Computed values

With PET-OMat-S (machine-learned potential), we obtain for RbKMn2Cl6 (Cmmm) a volume of the unit cell of 518.8 Å³ and a number of formula units Z of 2.

Calculations on Br5InNa4 (I4/m) with vdW-DF-cx yield a volume of the unit cell of 573.2 Å³ and a number of atoms in the cell of 20.

Calculations on AgFeKTe2 (Cmme) with r2SCAN meta-GGA yield a volume of the unit cell of 579.4 Å³, a number of formula units Z of 4 and a volume per atom of 28.97 Å³.

Calculations on MgZnO2 (Pm) with rigid-ion Morse (force field) yield a volume of the unit cell (12 atoms) of 142.6 Å³.